With r²SCAN+rVV10, we obtain for amorphous B55Si24N21 at 2.446 g/cm³ (remark: a learned potential made the glass; the alloy has partly unmixed) a calculated pressure of -2.0 GPa. With r²SCAN+U, we obtain for Rb$_{2}$FeIF$_{6}$ [I4/mmm, no. 139] an E_above_hull of 173 meV per atom, a mass density of 3.73 g/cm3 and a ΔH$_{f}$ (incl. SOC) of -2.369 eV/atom. With r²SCAN+rVV10, without spin-orbit coupling, over all directions, we obtain for GeSi$_{2}$O$_{6}$ [Pbcn, no. 60] an average electron effective mass of 0.44 mₑ. With r2SCAN, we obtain for Ta12Sn3Bi [Pmmm] an intraband plasma frequency of 3.31 eV, a square root of the mean-square Fermi velocity of 2.81 ×10⁵ m/s, a ρ$_{0λ}$ product of 14.6 ×10⁻¹⁶ Ω m², a min. plasma freq. of 3.28 eV, a max. plasma freq. of 3.34 eV and a resistivity × MFP along the best axis of 14.1 ×10⁻¹⁶ Ω m². Calculations on KLiCeI$_{5}$ [C2/c, no. 15] with r²SCAN+U yield a minimum lithium–iodine bond distance d$_{min}$ of 2.74 angstrom, a minimum cerium–iodine bond distance d$_{min}$ of 3.14 angstrom and a minimum potassium–iodine bond distance d$_{min}$ of 3.51 angstrom. Calculations on Hf$_{4}$AlC$_{2}$O [P$\bar{6}$m2, no. 187] with r2SCAN yield a minimum hafnium–carbon bond distance d$_{min}$ of 2.21 angstrom, a minimum hafnium–oxygen bond distance d$_{min}$ of 2.42 angstrom and a minimum hafnium–aluminum bond distance d$_{min}$ of 2.98 angstrom. Calculations on CaPtO$_{3}$ [P6$_{3}$22, no. 182] with HSE06 yield a calculated lowest direct bandgap of 4.143 eV. With r2SCAN, we obtain for LiBi$_{2}$ [Pnnm, no. 58] an average volume per atom of 28.4 Å3/atom. Calculations on Ca$_{2}$LaPt [Cmcm, no. 63] with r2SCAN yield a DOS at the Fermi level of 0.93 per eV per atom. With PBEsol, we obtain for Rb$_{4}$O$_{8}$ICl$_{3}$ [Imm2, no. 44] a direction-averaged hole mass m$_{h}$ (harmonic mean) of 1.692 mₑ and a RbO$_{2}$Cl–RbO$_{2}$I mixing energy (Cmcm endmembers as reference) of 11.29 meV per atom. Calculations on C on Si's site next to interstitial Fe in diamond cubic Si [Fd-3m] with HSE06 (remark: shallow levels aren't counted) yield a q$_{max}$ (most positive stable charge) of 1 e and a min. stable charge state of 0 e. With PBEsol+D3, we obtain for PSeCl [P3m1, no. 156] a ΔE$_{f}$ of -0.38 eV/atom. Calculations on CaPmReN$_{4}$ [P2$_{1}$/m, no. 11] with r2SCAN yield an average electron effective mass of 1.40 mₑ. Calculations on NbWTi2C4 [R3m] with r2SCAN yield a lowest ω$_{opt}$(Γ) (< 0 if imaginary) of 92.58 cm-1. With MS-PBEl, we obtain for SrCaAu2Zn [Imm2] a ΔE$_{f}$ of -0.62 eV/atom. With r²SCAN+U, we obtain for Th$_{3}$PuO$_{8}$ [R$\bar{3}$m, no. 166] a ΔE$_{f}$ of -4.12 eV/atom.